Computed values

BaMn2FeH8 (P-3, no. 147) | r2SCAN meta-GGA | E_above_hull: 0.0 meV/atom | E_coh: 2.95 eV per atom | crystal density: 4.28 g/cm^3
melt-quenched amorphous Ge0.4Zr0.4Hf0.2O2 | r2SCAN+rVV10 (remark: a learned potential made the glass) | volumetric mass density: 5.74 g/cm^3
C2H8Cl2MnN4O2 (Iba2, no. 45) | r2SCAN+rVV10 | E_above_hull: 25 meV/atom | E_coh: 4.20 eV per atom | crystal density: 2.04 g/cm^3
TiSb2/InGaAs2(001) contact | r2SCAN with HSE06 band edges (remark: this method failed its lab check) | E_c − E_F at the interface: -0.12 eV | E_F − E_v at the interface: 0.64 eV